Calculated properties

r²SCAN run on Ba₂NdBiO₆ (C2/m, monoclinic) finished: density = 7.19 g/cm³, energy above competing phases = -69 meV/atom
GGA-PBE run on Hf₂OF₆ (I4/mmm, tetragonal) finished: density = 5.78 g/cm³, energy above competing phases = 82 meV/atom, cohesive energy = 6.14 eV/atom
r²SCAN+rVV10 run on Cs₄BiSbCl₁₂ (R3m, rhombohedral) finished: density = 3.76 g/cm³, energy above competing phases = 24 meV/atom, cohesive energy = 3.06 eV/atom
r²SCAN run on Hf₂NbRe₃ (Ama2, orthorhombic) finished: density = 15.72 g/cm³, energy above competing phases = -11 meV/atom, cohesive energy = 7.36 eV/atom, states at Fermi level = 0.57 per eV per atom
r²SCAN+U run on SrCr₃O₄ (Pm-3n, cubic) finished: density = 5.28 g/cm³
r²SCAN run on ThCo₂Si₂ (I4/mmm, tetragonal) finished: density = 8.62 g/cm³, energy above competing phases = -110 meV/atom, cohesive energy = 5.69 eV/atom, states at Fermi level = 0.52 per eV per atom
r²SCAN+rVV10 run on PbGa₂GeS₆ (P1, triclinic) finished: density = 4.36 g/cm³, energy above competing phases = 24 meV/atom, cohesive energy = 3.84 eV/atom; vs measured: PbGa2GeS6 (orthorhombic, Fdd2): density 4.26 g/cm³ (calculated from X-ray cell)
r²SCAN run on BaZnSbAs (P4/nmm) finished: density = 6.03 g/cm³, energy above competing phases = 20 meV/atom, cohesive energy = 3.07 eV/atom, states at Fermi level = 0.09 per eV per atom